Calculated properties

DFT-HSE06 predicts that GaGeSb (space group P-3m1) has a calculated Eg (with SOC) of 0.00 eV.

DFT-r2SCAN gives Ba4Pd3Cu (space group Pmm2) an ε″ (interband, 0.5 eV) of 19, an ε″ (interband, 0.75 eV) of 15, an ε″ (interband, 1 eV) of 20, an ε″ (interband, 1.25 eV) of 19, an ε″ (interband, 1.5 eV) of 14 and an ε″ (interband, 2 eV) of 11.

r²SCAN+rVV10 gives C₉H₂₁CuIN₃ (space group P1̄) an electron effective mass along an axis tilted 14 degrees from [110] of 1.5 m0, an electron effective mass along an axis tilted 24 degrees from [101̄] of 2.8 m0 and an electron effective mass along an axis tilted 25 degrees from [11̄0] of 3.3 m0.

DFT-r2SCAN gives HfPtCu (space group Cmcm) an ε″ (interband, 3 eV) of 11 and an ε″ (interband, 5 eV) of 8.3.

DFT-r2SCAN predicts that Zr2WCo3 (space group R-3m) has a largest sphere-integrated spin magnetic moment of 1.33 μ_B.

DFT-r2SCAN gives SrCaAg₂Bi₂ (space group P3m1) a r²SCAN energy gap without spin-orbit interaction of 0.07 eV.

r²SCAN+U predicts that CrTa2O5N (space group Cmmm) has a N 2p orbital occupancy per atom of 4.1 and an occupied N 2p band center relative to the valence band maximum of -2.31 eV.

DFT-r2SCAN predicts that Am₃SbO₇ (space group P1̄) has an average partial charge on americium by Bader partitioning of 2.08 e, an average partial charge on antimony by Bader partitioning of 3.02 e and an average partial charge on oxygen by Bader partitioning of -1.32 e.

r²SCAN+U gives double perovskite La₂CoIrO₆ an average phonon frequency of 294 cm-1, a Debye characteristic temperature from the first moment of the phonon spectrum of 564 K, a largest phonon DOS gap of 21 cm-1, a ZPE of 54.7 meV per atom and a constant-volume specific heat (Cv, 298 K) of 0.329 kJ/(kg K).

DFT-r2SCAN gives MgSiO₃ post-perovskite (space group Cmcm) an avg. on-site spring constant k of Mg of 161 N/m, an avg. on-site spring constant k of Si of 481 N/m and an avg. on-site spring constant k of O of 307 N/m.

DFT-HSE06 gives Hg₂Mo₂O₇ (space group P1̄) a calculated Eg^dir of 3.03 eV, a calculated Eg (with SOC) of 3.04 eV and a calculated smallest direct gap including spin–orbit coupling (SOC) of 3.04 eV.

DFT-PBEsol gives Mg3Y3IrSi2 (space group P-62m) a N(E) within ~0.2 eV of EF of 0.503 states/eV per atom, a Voigt–Reuss–Hill shear modulus of 54.39 GPa, a Young's modulus E in the Hill approximation of 133.7 GPa, a c11 of 140.8 GPa, a c12 of 41.68 GPa and a c13 of 59.77 GPa.

DFT-r2SCAN predicts that ThB4O8 (space group C2/c) has a root-mean-square displacement of Th along one axis at 298 K of 0.059 Å, a root-mean-square displacement of B along one axis at 298 K of 0.059 Å and a root-mean-square displacement of O along one axis at 298 K of 0.065 Å.

DFT-HSE06 gives ZnGa₇ (space group Fm3̄m) (remark: doubtful: the k-mesh, or the interpolation on it, may be too coarse) a N(E) within ~0.2 eV of EF of 0.251 states/eV per atom.

DFT-r2SCAN predicts that AgSnTlS₃ (space group Cmcm) has a length of lattice vector a of 3.862 Å, a b of 14.13 Å, a unit-cell edge length c of 10.57 Å, a calculated density of 6.073 g/cm³, a mean distance to the closest neighbouring atom of 2.528 Å and a shortest Sn–neighbor distance in the first coordination shell of 2.609 Å.

HSE06+D3(BJ) gives Ga₄PAs₂Sb (space group R3m) a calculated energy gap of 0.44 eV.

DFT-HSE06 predicts that a neutral Pd vacancy (11-fold site) in Pd6Sb2P (space group P31m) (27-atom cell, from the pure elements) (remark: doubtful: it includes the strain energy of another functional's geometry) has a defect formation enthalpy ΔHf of 0.78 eV.

DFT-r2SCAN predicts that Ba2IrPt3Ge4 (space group P-4m2) has a magnitude of the spin contribution to the iridium magnetic moment in the presence of SOC of 0.16 μ_B.

DFT-HSE06 predicts that Nb₃VCr₂Co₂ (space group Cmcm) (remark: doubtful: it includes the strain energy of another functional's geometry) has a formation energy from the elements of 0.34 eV per atom.

r²SCAN with HSE06 band edges predicts that a crystalline Hf₃WN₄ gate on HfO₂, interfacial oxygen 4.5 nm⁻² (remark: a learned potential made the glass; doubtful) has a hole injection barrier of 3.769 eV.

r²SCAN+rVV10 gives AgAlSe₂ (space group P4₂/m) a stiffness matrix element C16 of 1.1 GPa.

DFT-PBEsol predicts that Sc₃Ir₂Ni (space group P4/mmm) has a bulk modulus B of 157 GPa.

PBEsol+DMFT gives CrP₂Se₆ (space group R3) (-3% (0001) biaxial strain) a largest screened d-shell local moment in the paramagnetic phase of 3.052 μ_B and a max. instantaneous d moment of 3.321 μ_B.

DFT-r2SCAN predicts that Cr₂MnCo (space group P4mm) has a shortest Cr–Co distance of 2.47 Å, a shortest Mn–Co distance of 2.51 Å and a Cr–Cr nearest-neighbor distance of 2.56 Å.

DFT-r2SCAN gives the As 3d core level of ordered GaAs₀.₂₅P₀.₇₅ (space group P4̄3m) (reference: arsenic, in space group 166) a BE relative to the VBM of 40.27 eV, a chemical shift of the core level of -1.43 eV, an initial-state shift of -1.80 eV and a final-state relaxation component of ΔBE of 0.37 eV.

DFT-r2SCAN gives Ca2Au4SnGe3 (space group P-4m2) an ε″ (interband, 0.5 eV) of 79, an ε″ (interband, 0.75 eV) of 37, an ε″ (interband, 1 eV) of 26, an ε″ (interband, 1.25 eV) of 19, an ε″ (interband, 1.5 eV) of 13 and an ε″ (interband, 2 eV) of 9.3.

r²SCAN with HSE06 band edges predicts that Al on C's site in rhombohedral B4C (space group R-3m) (site 3a at 0 0 0, in the growth that favours it most) has a ΔHf (EF = E_VBM + Eg/2) of -0.02 eV.

r²SCAN+U predicts that MnSnO₄ (space group I4̄m2) (absolute temperature 600 K) has a 50% thermal conductivity accumulation frequency of 90 cm-1 and a 90% thermal conductivity accumulation frequency of 256 cm-1.

r²SCAN+rVV10 gives an Al substitutional on Mg in Mg₃Pd₂Ag₃ (space group P6̄2m) (1 out of 9) (remark: doubtful: it includes the strain energy of another functional's geometry) a substitution energy E_sub of -0.36 eV.

r²SCAN with HSE06 band edges gives an interstitial Na atom in beta-Ga₂O₃ (space group C2/m) a (0/+1) level's depth below the conduction band minimum of 0.03 eV.

r²SCAN+rVV10 with HSE06 band edges predicts that tetragonal ZnSnSb₂(110) covered by cubic ScPdSb(110) has a valence band offset of the film with respect to the substrate of 0.45 eV and a conduction band offset of the film with respect to the substrate of 0.49 eV.

DFT-r2SCAN predicts that MgMn2FeC (space group P4/mmm) has a shortest Fe–C distance of 1.93 Å, a shortest Mn–C distance of 2.03 Å and a shortest Mg–Mn distance of 2.80 Å.